Simulation summary

| compound | symmetry | method | binding energy of a hydrogen-like donor [meV] | orbital radius of a hydrogen-like donor [Å] | static permittivity that screens a point charge |
|---|---|---|---|---|---|
| GaInSeS | R3m | r²SCAN+rVV10 | 28.2 | 29.0 | 8.8 |